a-In2O3-Ga2O3-Al2O3 (20 mol% Ga2O3 and 15 mol% Al2O3, balance In2O3) was studied in r²SCAN with HSE06's shift (remark: a learned potential made the glass), where its index of refraction (n) for 633 nm light equals 2.014.

a-SnO2-Ga2O3 (molar ratio 85.1:14.9) was studied in r²SCAN with HSE06's shift (remark: a learned potential made the glass), where its index of refraction (n) for 633 nm light equals 2.046.

Within r²SCAN with HSE06's shift, amorphous Sn52Si26Zn22 oxide (remark: a learned potential made the glass) is found to have an index of refraction (n) for 633 nm light of 1.876.

a-Zn0.69In0.31O1.155 was studied in r²SCAN with HSE06's shift (remark: a learned potential made the glass), where its index of refraction (n) for 633 nm light equals 2.168.